BaSrHf₂O₆ (R3, #146) was studied in CHGNet 0.3.0 (machine-learned potential), where its volume of the conventional unit cell (hexagonal axes) equals 469.3 Å³ and its number of formula units Z equals 3.
C₁₄H₁₀Sb₄ (P1̄, #2) was studied in r2SCAN+D3(BJ) (remark: doubtful: the k-mesh, or the interpolation on it, may be too coarse), where its volume of the conventional unit cell (Z = 1) equals 356.4 Å³.
gamma-cesium lead iodide (Pnma, #62) was studied in vdW-DF-cx, where its volume of the conventional unit cell (Z = 4) equals 926.4 Å³.
Within PBE, ZnMn₂S₄ (Fd3̄m, #227) is found to have a volume of the conventional unit cell of 942.3 Å³, a number of formula units Z of 8 and a volume per atom of 16.83 Å³.
Within r2SCAN, ScGaAl₈N₁₀ (C2/m, #12) is found to have a volume of the conventional unit cell of 347.7 Å³, a number of formula units Z of 2 and a volume per atom of 8.694 Å³.
Within r2SCAN0, spherocobaltite (cobalt carbonate) is found to have a volume of the conventional unit cell (hexagonal axes) of 276.3 Å³ and a number of formula units Z of 6.
TaIrO4 (P21/c) was studied in PBE, where its volume of the conventional unit cell equals 126.2 Å³ and its number of formula units Z equals 2.
SrPd2As2 (P4/mmm) was studied in r2SCAN, where its volume of the conventional unit cell equals 101.0 Å³ and its number of formula units Z equals 1.